Simulation summary

With r²SCAN, we obtain for AgCd2InS4 in I-42m a slope of Eg(T) at T = 300 K of -0.26 meV/K, an energy gap shift due to zero-point motion of -83 meV, a band gap renormalization at 300 K of -126 meV, a band gap shift ΔEg at 300 K relative to 0 K of -43 meV and an average ion-clamped dielectric constant of 6.00.